## YN (space group P63/mmc), negative charge carriers (e⁻)
HSE06+SOC results
Seebeck coefficient (1e+18 cm⁻³ doping, 600 K): -530 uV/K
Seebeck coefficient (1e+19 cm⁻³ doping, 600 K): -333 uV/K
Seebeck coefficient (1e+20 cm⁻³ doping, 600 K): -152 uV/K
Seebeck coefficient (1e+21 cm⁻³ doping, 600 K): -42 uV/K